C16H8Br2O4 [C2/c]; r²SCAN+rVV10; E(VB) − E(VB−1) 0.00 eV
cesium bromodiiodide [Pnma]; r²SCAN+rVV10; E(VB) − E(VB−1) 0.00 eV
C14H10CdN6O6 [C2/c]; r²SCAN+rVV10; E(VB) − E(VB−1) 0.00 eV
MgZr2F10 [C2/c]; DFT (r2SCAN); E(VB) − E(VB−1) 0.00 eV
NaCr2RhO8 (sodium chromium rhodium oxide) [C2/m]; DFT (r2SCAN); E(VB) − E(VB−1) 0.36 eV
C12H14ClN3 [P-1]; r²SCAN+rVV10; E(VB) − E(VB−1) 0.07 eV
Y2AgCuO4 [P-6m2]; DFT (r2SCAN); E(VB) − E(VB−1) 0.21 eV
tungsten thiotetrachloride [P-1]; r²SCAN+U+rVV10; E(VB) − E(VB−1) 0.00 eV
barium hexafluorohafnate [R-3m]; DFT (r2SCAN); E(VB) − E(VB−1) 0.32 eV
YF3 [P63/mmc]; DFT (r2SCAN); E(VB) − E(VB−1) 0.18 eV
NaBiWMoO8 [I-4]; DFT (r2SCAN); E(VB) − E(VB−1) 0.78 eV
MgZn2CrN4 [Pmn21]; DFT (r2SCAN); E(VB) − E(VB−1) 0.44 eV
RbAg2PO4 [I-42m]; DFT (r2SCAN); E(VB) − E(VB−1) 0.69 eV
NaTe3 (sodium telluride) [P-3c1]; r²SCAN+rVV10; E(VB) − E(VB−1) 0.00 eV
C12H16O4 [P-1]; r²SCAN+rVV10; E(VB) − E(VB−1) 0.12 eV
Sn2GeS4 [Cm]; r²SCAN+rVV10; E(VB) − E(VB−1) 1.68 eV
Sr2CaAl2P4 (strontium calcium aluminum phosphide) [C2/m]; DFT (r2SCAN); E(VB) − E(VB−1) 0.39 eV
C2H6N3O4PS [Cc]; r²SCAN+rVV10; E(VB) − E(VB−1) 0.00 eV
Cs2KTaPo4 [I-42m]; r²SCAN+rVV10; E(VB) − E(VB−1) 0.00 eV
C22H28MgN2O10 [P-1]; r²SCAN+rVV10; E(VB) − E(VB−1) 0.02 eV